Simulation summary

CaLaMgTaO6 (space group Pc) | r2SCAN | calculated least direct gap 4.72 eV
Ca2MoO4F (space group C2/m) | HSE06 | calculated least direct gap 2.76 eV
RhKAs<sub>2</sub>O<sub>7</sub> (space group P-1) | HSE06 | calculated least direct gap 3.51 eV | calculated band gap with spin-orbit coupling 3.44 eV
RhNbS<sub>4</sub> (space group Pmn2<sub>1</sub>) | HSE06 | calculated least direct gap 0.85 eV | calculated band gap with spin-orbit coupling 0.84 eV
CrBa<sub>3</sub>N<sub>4</sub> (space group Pnma) | HSE06 | calculated least direct gap 2.65 eV | calculated band gap with spin-orbit coupling 2.65 eV
Eu2Be2SiO7 (space group P-421m) | HSE06 | calculated least direct gap 3.39 eV
Pb3BiV3O12 (space group Cc), on the r2SCAN structure | DD-r²SCANH with spin-orbit coupling | calculated least direct gap 4.27 eV
K2HI2O6Cl (space group Pca21) | HSE06 | calculated least direct gap 4.29 eV | calculated band gap with spin-orbit coupling 4.22 eV | calculated least direct gap with spin-orbit coupling 4.22 eV
PtI<sub>4</sub> (space group Pbca) | HSE06 | calculated least direct gap 1.37 eV | calculated band gap with spin-orbit coupling 1.10 eV | calculated least direct gap with spin-orbit coupling 1.10 eV
ScAgBaS<sub>3</sub> (space group Cmcm) | HSE06 | calculated least direct gap 2.38 eV | calculated band gap with spin-orbit coupling 2.16 eV